Computed values

Compound	Symmetry	Case	Method	Remark	Result	observed
La2CuP2O	C2/m	-	r²SCAN	-	S_vib(50 K) 16.2 J/(mol K); S_vib(100 K) 57.0 J/(mol K); S_vib(200 K) 129.0 J/(mol K); S_vib(298 K) 180.6 J/(mol K); S_vib(600 K) 280.2 J/(mol K); S_vib(1000 K) 355.2 J/(mol K)	-
Sc5Fe4Ga	P4/mmm	-	PBEsol+DMFT	-	Sommerfeld coefficient γ 85.03 mJ/(mol K²)	-
Nb6PtSb	Pm-3	-	r²SCAN	-	energy above the convex hull 78 meV per atom; cohesive energy Ec 6.18 eV per atom; density of states at the Fermi level 1.40 per eV per atom; bare electronic specific heat coefficient γ 26.48 mJ/(mol K²); theoretical density 10.15 g/cc; formation energy with SOC -0.338 eV per atom	-
CN2Nb2W	Amm2	-	PBEsol+DMFT	-	Sommerfeld coefficient γ 3.192 mJ/(mol K²)	-
AuSn4 with Ni on 1 of 4 Au sites and Al on 5 of 16 Sn sites	-	-	r²SCAN	it fails the test of stability	volumetric change from elements to compound 2.47 %; heat of formation -0.0859 eV/atom; E_hull (compound itself excluded from the hull) 0.16 eV/atom	-
CrIr4	I4/m	-	PBEsol+DMFT	-	Sommerfeld coefficient γ 13.470 mJ/(mol K²)	-
IrO6Ru2	P-3m1	+0.8% biaxial strain parallel to (0001)	PBEsol+DMFT	-	Sommerfeld coefficient γ 9.702 mJ/(mol K²)	-
F9SbSn3	Pbcm	-	r²SCAN	-	S_vib(50 K) 72 J/(mol K); S_vib(100 K) 170 J/(mol K); S_vib(200 K) 328 J/(mol K); S_vib(298 K) 438 J/(mol K); S_vib(600 K) 651 J/(mol K); S_vib(1000 K) 815 J/(mol K)	-
rock-salt lanthanum monoselenide (LaSe)	Fm-3m	-	GGA-PBEsol	-	isotropically averaged linear thermal expansion coefficient (TEC) at 300 K 10.33 10⁻⁶/K; mean Gruneisen parameter ⟨γ⟩ (300 K) 1.620; isobaric heat capacity Cp at T = 300 K 49.78 J/(mol K); entropy at 298.15 K 80.22 J/(mol K)	heat capacity 11.757 cal/(mol K) (298 K), standard entropy 19.4 cal/(mol K) (298 K)
AgCu	Pmmn	-	GGA-PBEsol	-	lowest ω_opt(Γ) (< 0 if imaginary) 76.03 1/cm; isotropically averaged linear thermal expansion coefficient (TEC) at 300 K 17.18 10⁻⁶/K; mean Gruneisen parameter ⟨γ⟩ (300 K) 2.459; isobaric heat capacity Cp at T = 300 K 50.28 J/(mol K); entropy at 298.15 K 76.78 J/(mol K)	-
BeMgO4Zn2	I-42m	-	r2SCAN, quasi-harmonic to first order, at constant pressure, with the electrons' part, if any	-	heat capacity at constant pressure at 300 K (r2SCAN) 144.8 J/(mol K)	-
NbS2Se2W	C2/m	-	PBEsol+DMFT	-	Sommerfeld coefficient γ 7.104 mJ/(mol K²)	-
Mo3Nb2V3	Immm	-	r²SCAN	-	energy above the convex hull 54 meV per atom; cohesive energy Ec 5.54 eV per atom; density of states at the Fermi level 0.88 per eV per atom; bare electronic specific heat coefficient γ 16.56 mJ/(mol K²); theoretical density 8.54 g/cc	-
Co7FeSnTa3	R3m	at a pressure of 12 GPa	PBEsol+DMFT	-	Sommerfeld coefficient γ 53.38 mJ/(mol K²)	-
Ca3Cu2Ga9	Immm	-	r²SCAN	-	energy above the convex hull 19 meV per atom; cohesive energy Ec 3.26 eV per atom; density of states at the Fermi level 0.20 per eV per atom; bare electronic specific heat coefficient γ 6.4 mJ/(mol K²); theoretical density 5.72 g/cc	-
La5Pt2Rh2	Cmce	-	r²SCAN	-	energy above the convex hull 32 meV per atom; cohesive energy Ec 5.58 eV per atom; density of states at the Fermi level 0.51 per eV per atom; bare electronic specific heat coefficient γ 10.89 mJ/(mol K²); theoretical density 9.20 g/cc; formation energy with SOC -0.906 eV per atom	-
Suzuki-type Br8Li6Mg	Fm-3m	-	r²SCAN	-	isochoric molar heat capacity at 50 K 138 J/(mol K); isochoric molar heat capacity at 100 K 260 J/(mol K); isochoric molar heat capacity at 200 K 336 J/(mol K); isochoric molar heat capacity at 298 K 356 J/(mol K); isochoric molar heat capacity at 600 K 369 J/(mol K); isochoric molar heat capacity at 1000 K 372 J/(mol K)	-
AlGaRu2	P4/mmm	-	GGA-PBEsol	-	isotropically averaged linear thermal expansion coefficient (TEC) at 300 K 8.835 10⁻⁶/K; mean Gruneisen parameter ⟨γ⟩ (300 K) 2.049; isobaric heat capacity Cp at T = 300 K 94.92 J/(mol K); entropy at 298.15 K 114.04 J/(mol K)	-
AuCoFe3Ti	R3m	-	PBEsol+DMFT	-	Sommerfeld coefficient γ 131.70 mJ/(mol K²)	-
AlSZr3	Cmcm	-	r²SCAN	-	energy above the convex hull 5 meV per atom; cohesive energy Ec 5.71 eV per atom; density of states at the Fermi level 0.62 per eV per atom; bare electronic specific heat coefficient γ 7.30 mJ/(mol K²); theoretical density 5.48 g/cc	-
alpha-quartz silica (SiO2)	P3_221	at a pressure of 3 GPa	GGA-PBEsol	-	entropy at 298.15 K 42.06 J/(mol K)	SiO2 (quartz, P3121) at ambient pressure: standard entropy 41.84 J/(mol K) (298.15 K)
beryllium nitride (Be3N2)	P6_3/mmc	-	PET-OMAD-S (machine-learned potential)	-	entropy at 298.15 K 41.250 J/(mol K)	Be3N2 (Ia-3): standard entropy 33.4 J/(mol K) (298 K)
Al4CeCoSi2	P4/mmm	-	PBEsol, harmonic, at constant volume	-	PBEsol harmonic phonon heat capacity CV at 298 K 174.4 J/(mol K)	-
Al6Cr	Cmcm	-	r²SCAN	-	energy above the convex hull 80 meV per atom; cohesive energy Ec 3.61 eV per atom; density of states at the Fermi level 0.40 per eV per atom; bare electronic specific heat coefficient γ 6.51 mJ/(mol K²); theoretical density 3.23 g/cc	-
Ca2Cu2La	P4/mbm	-	r²SCAN	-	energy above the convex hull 63 meV per atom; cohesive energy Ec 3.23 eV per atom; density of states at the Fermi level 0.77 per eV per atom; bare electronic specific heat coefficient γ 9.05 mJ/(mol K²); theoretical density 4.34 g/cc	-
Pd8Sc	I4/mmm	-	r²SCAN	-	energy above the convex hull 0.0 meV per atom; cohesive energy Ec 4.51 eV per atom; density of states at the Fermi level 1.11 per eV per atom; bare electronic specific heat coefficient γ 23.58 mJ/(mol K²); theoretical density 10.84 g/cc	-
Am3LaMn4O12	Pm	-	r2SCAN+U	-	energy above the convex hull 15 meV per atom; density of states at the Fermi level 0.05 per eV per atom; bare electronic specific heat coefficient γ 2.6 mJ/(mol K²); theoretical density 8.81 g/cc; formation energy with SOC -2.810 eV per atom	-
Br6Sn2Tl	C2/m	-	r2SCAN+rVV10	-	energy above the convex hull 91 meV per atom; cohesive energy Ec 2.79 eV per atom; density of states at the Fermi level 0.13 per eV per atom; bare electronic specific heat coefficient γ 2.79 mJ/(mol K²); theoretical density 4.79 g/cc; formation energy with SOC -0.748 eV per atom	-
CoGa2Ir2MnV2	P-4m2	-	r²SCAN	-	energy above the convex hull 24 meV per atom; cohesive energy Ec 5.10 eV per atom; density of states at the Fermi level 0.50 per eV per atom; bare electronic specific heat coefficient γ 9.44 mJ/(mol K²); theoretical density 11.52 g/cc; formation energy with SOC -0.446 eV per atom	-
BaCa2Sb2	P-3m1	-	GGA-PBEsol	-	lowest ω_opt(Γ) (< 0 if imaginary) 71.57 1/cm; ε∞ (isotropic average) 8.207; isotropically averaged linear thermal expansion coefficient (TEC) at 300 K 12.93 10⁻⁶/K; mean Gruneisen parameter ⟨γ⟩ (300 K) 1.137; isobaric heat capacity Cp at T = 300 K 122.70 J/(mol K); entropy at 298.15 K 215.60 J/(mol K)	-
Ba3Cu2P4Zn2	P-3m1	-	r²SCAN	-	energy above the convex hull 20 meV per atom; cohesive energy Ec 3.61 eV per atom; density of states at the Fermi level 0.06 per eV per atom; bare electronic specific heat coefficient γ 1.6 mJ/(mol K²); theoretical density 5.26 g/cc	-
non-crystalline 57.1HfO2-25.4SiO2-5.8La2O3-11.6TiO2 (mol%)	-	-	r2SCAN+rVV10	a learned potential made the glass	vibrational entropy at 300 K 2.31 k_B per atom; zero-point energy 75.6 meV per atom	-